Rh₂ZnAl [Fm3̄m], +1% uniaxial strain along [001] by HISS → lowest optical phonon frequency at Γ (imaginary shown as negative) 212.6 cm-1